First-principles data

* ordered Hf0.25Ti0.75O2 (P2, No. 3): HSE06 hybrid DFT magnetic moment 0.0 μB/atom